When As$_3$Ga$_5$P$_2$ (R3m) is calculated with DFT (PBEsol), the unit cell volume (hexagonal axes) is 648.0 Å³ and the number of formula units Z is 3.

When Al$_4$Ba (I4/mmm) is calculated with SevenNet-0 (machine-learned potential), the unit cell volume (Z = 2) is 238.9 Å³.

When KMnS2 (Pnma) is calculated with r²SCANh, the unit cell volume (Z = 4) is 371.5 Å³.

We ran r²SCAN+rVV10 on K2ZnSnSe4 (I-4) and found that its unit-cell volume is 474.9 Å³ and its number of formula units Z is 2.

When BrLuO$_3$Ti (C2/m) is calculated with r2SCAN meta-GGA, the unit cell volume is 366.2 Å³ and the number of formula units Z is 4.

When CoGeTa$_4$ (I422) is calculated with DFT (PBEsol), the unit cell volume is 189.4 Å³ and the number of formula units Z is 2.

We ran PET-OMat-S (machine-learned potential) on half-Heusler LiZnAs (F-43m) and found that its volume of the conventional unit cell (12 atoms) is 212.2 Å³.

We ran DFT-LDA on CaNb$_2$O$_6$Sr (P4/mmm) and found that its volume of the conventional unit cell is 125.1 Å³, its number of formula units Z is 1 and its volume per atom is 12.51 Å³.

When ZrNiAl-type LaPdSn is calculated with r2SCAN meta-GGA, the unit cell volume (Z = 3) is 216.4 Å³ and the volume per atom is 24.04 Å³.

We ran OFR2 on AlHfIrMg (F$\bar{4}$3m) and found that its volume of the conventional unit cell is 256.9 Å³ and its number of formula units Z is 4.

When K2NiPdF6 (C2/m) is calculated with r²SCAN+U, the cell volume V is 572.0 Å³ and the number of atoms in the cell is 40.

When FePtV$_2$ (P4/mmm) is calculated with r2SCAN meta-GGA, the volume of the unit cell is 51.96 Å³, the number of formula units Z is 1 and the volume per atom is 12.99 Å³.